{"formula": "Bi2UO6", "sg": "P-3m1", "case": "temperature: 300", "xc": "Boltzmann equation in PET-OMat, on a structure that the potential relaxed and DFT didn't", "average lattice thermal conductivity at room temperature from the Boltzmann transport equation with a machine-learned potential [W/mK]": 2.81, "phonon thermal conductivity in the direction of highest conductivity at room temperature from Boltzmann transport calculations with an ML potential [W/mK]": 2.86, "smallest eigenvalue of κ_lat (ML potential, phonon BTE, T = 300 K) [W/mK]": 2.71, "ratio of κ_L along the most conductive direction to that along the least conductive at room temperature (Boltzmann transport, ML interatomic potential)": 1.06, "direction-averaged LTC in the isotopically pure limit at room temperature (MLP-based phonon BTE) [W/mK]": 2.81, "mean relative phonon linewidth at room temperature (BTE, machine-learning potential) [%]": 6.3}
{"formula": "IrAsTe", "sg": "Pmn2_1", "case": "temperature: 300", "xc": "Boltzmann equation in PET-MAD, on a structure that the potential relaxed and DFT didn't", "average lattice thermal conductivity at room temperature from the Boltzmann transport equation with a machine-learned potential [W/mK]": 25.92, "phonon thermal conductivity in the direction of highest conductivity at room temperature from Boltzmann transport calculations with an ML potential [W/mK]": 30.24, "smallest eigenvalue of κ_lat (ML potential, phonon BTE, T = 300 K) [W/mK]": 22.13, "ratio of κ_L along the most conductive direction to that along the least conductive at room temperature (Boltzmann transport, ML interatomic potential)": 1.37, "direction-averaged LTC in the isotopically pure limit at room temperature (MLP-based phonon BTE) [W/mK]": 26.59, "mean relative phonon linewidth at room temperature (BTE, machine-learning potential) [%]": 0.2}
{"formula": "Sr3Co(CN)3", "sg": "P63/m", "case": "temperature: 300", "xc": "Boltzmann equation in PET-OMat, on a structure that the potential relaxed and DFT didn't", "average lattice thermal conductivity at room temperature from the Boltzmann transport equation with a machine-learned potential [W/mK]": 1.26, "phonon thermal conductivity in the direction of highest conductivity at room temperature from Boltzmann transport calculations with an ML potential [W/mK]": 1.69, "smallest eigenvalue of κ_lat (ML potential, phonon BTE, T = 300 K) [W/mK]": 1.04, "ratio of κ_L along the most conductive direction to that along the least conductive at room temperature (Boltzmann transport, ML interatomic potential)": 1.63, "direction-averaged LTC in the isotopically pure limit at room temperature (MLP-based phonon BTE) [W/mK]": 1.26, "mean relative phonon linewidth at room temperature (BTE, machine-learning potential) [%]": 6.6}
{"formula": "HgZrAs2O8", "sg": "I-4", "case": "temperature: 300", "xc": "Boltzmann equation in PET-OMat (on a structure that the potential relaxed and DFT didn't)", "average lattice thermal conductivity at room temperature from the Boltzmann transport equation with a machine-learned potential [W/mK]": 2.70, "phonon thermal conductivity in the direction of highest conductivity at room temperature from Boltzmann transport calculations with an ML potential [W/mK]": 3.30, "smallest eigenvalue of κ_lat (ML potential, phonon BTE, T = 300 K) [W/mK]": 1.40, "ratio of κ_L along the most conductive direction to that along the least conductive at room temperature (Boltzmann transport, ML interatomic potential)": 2.39, "direction-averaged LTC in the isotopically pure limit at room temperature (MLP-based phonon BTE) [W/mK]": 2.70, "mean relative phonon linewidth at room temperature (BTE, machine-learning potential) [%]": 2.2}
{"formula": "AcZnPO", "sg": "P4/nmm", "case": "temperature: 300", "xc": "Boltzmann equation in PET-OMat (on a structure that the potential relaxed and DFT didn't)", "average lattice thermal conductivity at room temperature from the Boltzmann transport equation with a machine-learned potential [W/mK]": 6.10, "phonon thermal conductivity in the direction of highest conductivity at room temperature from Boltzmann transport calculations with an ML potential [W/mK]": 8.20, "smallest eigenvalue of κ_lat (ML potential, phonon BTE, T = 300 K) [W/mK]": 2.00, "ratio of κ_L along the most conductive direction to that along the least conductive at room temperature (Boltzmann transport, ML interatomic potential)": 4.12, "direction-averaged LTC in the isotopically pure limit at room temperature (MLP-based phonon BTE) [W/mK]": 6.20, "mean relative phonon linewidth at room temperature (BTE, machine-learning potential) [%]": 2.3}
{"formula": "O3-NaRhO2", "sg": "R-3m", "case": "temperature: 300", "xc": "Boltzmann equation in PET-MAD (on a structure that the potential relaxed and DFT didn't)", "average lattice thermal conductivity at room temperature from the Boltzmann transport equation with a machine-learned potential [W/mK]": 37.50, "phonon thermal conductivity in the direction of highest conductivity at room temperature from Boltzmann transport calculations with an ML potential [W/mK]": 51.20, "smallest eigenvalue of κ_lat (ML potential, phonon BTE, T = 300 K) [W/mK]": 10.3, "ratio of κ_L along the most conductive direction to that along the least conductive at room temperature (Boltzmann transport, ML interatomic potential)": 4.94, "direction-averaged LTC in the isotopically pure limit at room temperature (MLP-based phonon BTE) [W/mK]": 37.60, "mean relative phonon linewidth at room temperature (BTE, machine-learning potential) [%]": 1.2}
{"formula": "Ba4AgPbP", "sg": "I2_12_12_1", "case": "temperature: 300", "xc": "Boltzmann equation in PET-MAD, on a structure that the potential relaxed and DFT didn't", "average lattice thermal conductivity at room temperature from the Boltzmann transport equation with a machine-learned potential [W/mK]": 0.32, "phonon thermal conductivity in the direction of highest conductivity at room temperature from Boltzmann transport calculations with an ML potential [W/mK]": 0.36, "smallest eigenvalue of κ_lat (ML potential, phonon BTE, T = 300 K) [W/mK]": 0.28, "ratio of κ_L along the most conductive direction to that along the least conductive at room temperature (Boltzmann transport, ML interatomic potential)": 1.28, "direction-averaged LTC in the isotopically pure limit at room temperature (MLP-based phonon BTE) [W/mK]": 0.32, "mean relative phonon linewidth at room temperature (BTE, machine-learning potential) [%]": 7.1}
{"formula": "Pb2LuSbO6", "sg": "C2/c", "case": "temperature: 300", "xc": "Boltzmann equation in PET-MAD, on a structure that the potential relaxed and DFT didn't", "average lattice thermal conductivity at room temperature from the Boltzmann transport equation with a machine-learned potential [W/mK]": 1.28, "direction-averaged LTC in the isotopically pure limit at room temperature (MLP-based phonon BTE) [W/mK]": 1.28, "mean relative phonon linewidth at room temperature (BTE, machine-learning potential) [%]": 5.7, "off-diagonal fraction κ_OD/κ_L at room temperature (phonon Boltzmann transport, MLFF) [%]": 38, "4ph share of the total scattering rate of heat-carrying phonons at room temperature (phonon BTE with an ML potential) [%]": 16, "phonon MFP at 50% of cumulative κ_L at room temperature from the Boltzmann transport equation with an MLIP [nm]": 1.9}
{"formula": "TiPN3", "sg": "C2/c", "case": "temperature: 300, grain: 20", "xc": "Boltzmann equation in PET-MAD, on a structure that the potential relaxed and DFT didn't", "average lattice thermal conductivity at room temperature from the Boltzmann transport equation with a machine-learned potential [W/mK]": 17.66, "phonon thermal conductivity in the direction of highest conductivity at room temperature from Boltzmann transport calculations with an ML potential [W/mK]": 20.94, "smallest eigenvalue of κ_lat (ML potential, phonon BTE, T = 300 K) [W/mK]": 13.91, "ratio of κ_L along the most conductive direction to that along the least conductive at room temperature (Boltzmann transport, ML interatomic potential)": 1.51, "direction-averaged LTC in the isotopically pure limit at room temperature (MLP-based phonon BTE) [W/mK]": 17.76, "mean relative phonon linewidth at room temperature (BTE, machine-learning potential) [%]": 1.1}
{"formula": "RhSiS", "sg": "P2_1/c", "case": "temperature: 300", "xc": "Boltzmann equation in PET-MAD, on a structure that the potential relaxed and DFT didn't", "average lattice thermal conductivity at room temperature from the Boltzmann transport equation with a machine-learned potential [W/mK]": 19.87, "phonon thermal conductivity in the direction of highest conductivity at room temperature from Boltzmann transport calculations with an ML potential [W/mK]": 22.57, "smallest eigenvalue of κ_lat (ML potential, phonon BTE, T = 300 K) [W/mK]": 17.08, "ratio of κ_L along the most conductive direction to that along the least conductive at room temperature (Boltzmann transport, ML interatomic potential)": 1.32, "direction-averaged LTC in the isotopically pure limit at room temperature (MLP-based phonon BTE) [W/mK]": 20.02, "mean relative phonon linewidth at room temperature (BTE, machine-learning potential) [%]": 0.5}
{"formula": "PtB2S4", "sg": "I4/m", "case": "temperature: 300", "xc": "Boltzmann equation in PET-MAD, on a structure that the potential relaxed and DFT didn't", "average lattice thermal conductivity at room temperature from the Boltzmann transport equation with a machine-learned potential [W/mK]": 45.33, "phonon thermal conductivity in the direction of highest conductivity at room temperature from Boltzmann transport calculations with an ML potential [W/mK]": 53.68, "smallest eigenvalue of κ_lat (ML potential, phonon BTE, T = 300 K) [W/mK]": 41.15, "ratio of κ_L along the most conductive direction to that along the least conductive at room temperature (Boltzmann transport, ML interatomic potential)": 1.30, "direction-averaged LTC in the isotopically pure limit at room temperature (MLP-based phonon BTE) [W/mK]": 46.79, "mean relative phonon linewidth at room temperature (BTE, machine-learning potential) [%]": 0.4}
{"formula": "Y2ZnON2", "sg": "R-3m", "case": "temperature: 300", "xc": "Boltzmann equation in PET-MAD, on a structure that the potential relaxed and DFT didn't", "average lattice thermal conductivity at room temperature from the Boltzmann transport equation with a machine-learned potential [W/mK]": 7.35, "phonon thermal conductivity in the direction of highest conductivity at room temperature from Boltzmann transport calculations with an ML potential [W/mK]": 7.47, "smallest eigenvalue of κ_lat (ML potential, phonon BTE, T = 300 K) [W/mK]": 7.29, "ratio of κ_L along the most conductive direction to that along the least conductive at room temperature (Boltzmann transport, ML interatomic potential)": 1.02, "direction-averaged LTC in the isotopically pure limit at room temperature (MLP-based phonon BTE) [W/mK]": 7.44, "mean relative phonon linewidth at room temperature (BTE, machine-learning potential) [%]": 2.0}
{"formula": "KYZn2Sb2", "sg": "P6_3/mmc", "case": "temperature: 300", "xc": "Boltzmann equation in PET-MAD, on a structure that the potential relaxed and DFT didn't", "average lattice thermal conductivity at room temperature from the Boltzmann transport equation with a machine-learned potential [W/mK]": 2.68, "phonon thermal conductivity in the direction of highest conductivity at room temperature from Boltzmann transport calculations with an ML potential [W/mK]": 3.48, "smallest eigenvalue of κ_lat (ML potential, phonon BTE, T = 300 K) [W/mK]": 1.09, "ratio of κ_L along the most conductive direction to that along the least conductive at room temperature (Boltzmann transport, ML interatomic potential)": 3.19, "direction-averaged LTC in the isotopically pure limit at room temperature (MLP-based phonon BTE) [W/mK]": 2.72, "mean relative phonon linewidth at room temperature (BTE, machine-learning potential) [%]": 1.4}